Calculated properties

[r²SCAN+rVV10] C2221 Y3TaO7(110) on Pnma SnSe(100): work per unit area to separate the interface into two free surfaces = 0.640 J/m^2, d_min (film–substrate) = 2.14 Å, interface dipole barrier = -0.536 eV
[rev-vdW-DF2] HfSnS4 (C2/m): E_f = -1.06 eV per atom
[r²SCAN+rVV10] ordered Mg0.2Cd0.8S (R3m, no. 160): shear elastic modulus = 16.8 GPa, E = 46.2 GPa, Poisson coefficient = 0.38, ρ = 4.30 g/cc, bulk modulus B = 62.4 GPa, universal anisotropy index A^U = 1.5
[DFT-r2SCAN] Ba-Au-Ga compound Ba3Au3Ga (C2/m, no. 12): E_f = -0.72 eV per atom